DFT results

When Y6CTe3Se2 (space group C2/m) is calculated with r2SCAN+rVV10, the ρλ product along the least favorable axis is 42.4 ×10⁻¹⁶ Ω m².